First-principles data

With r²SCAN+rVV10, we obtain for NaSrHg intermetallic (I4/mmm) a ρ_calc of 5.33 g/cm^3, a decomposition energy (negative if stable) of 43 meV per atom, an E_coh per atom of 1.62 eV per atom and an electronic density of states at the Fermi level N(E_F) of 0.44 per eV per atom.
Calculations on the indium chromium sulfide InCr4S8 (F-43m) with r2SCAN meta-GGA yield a mean atomic volume of 19.6 A^3/atom.
Calculations on Pb4SnSe2Te3 (Imm2) (+3% biaxial strain in the (010) plane) with r2SCAN meta-GGA yield a reciprocal of the direction-averaged inverse hole effective mass of 0.175 mₑ, a strain energy of 12.36 meV per atom and an average in-plane stress (σ_xx + σ_yy)/2 (tensile > 0) of 1.948 GPa.
With r2SCAN meta-GGA, we obtain for La2PdAg intermetallic (P21/m) a bulk elastic modulus of 58 GPa.